| Crystal | Symmetry | Functional | Separation of the two highest valence bands in the VBM spin channel [eV] |
|---|---|---|---|
| LiNiBO3 | P-1 | r2SCAN+U | 0.02 |